First-principles data

* MnTa$_{3}$S$_{6}$ [#36]: r²SCAN+rVV10 magnetic moment 0.00 μB per formula unit
* Pd$_{4}$CuAl [#12]: r2SCAN net moment per formula unit 0.00 μB
* Os2B3 [P-6m2]: r2SCAN total magnetic moment 0.00 μB per formula unit
* La2RuH4 [I4/mmm]: r2SCAN total spin moment 0.00 μB per formula unit
* HfIr$_{5}$Ga$_{2}$ [#139]: r2SCAN net magnetic moment 0.00 μB/formula unit
* Gd$_{2}$IrTe [#62]: r²SCAN+rVV10 total spin moment 0.00 μB per formula unit
* Ca2CeSi5 [Amm2]: r2SCAN total magnetic moment 0.00 μB/formula unit
* K4MgTe3 [P21]: r²SCAN+rVV10 total spin moment 0.00 μB/formula unit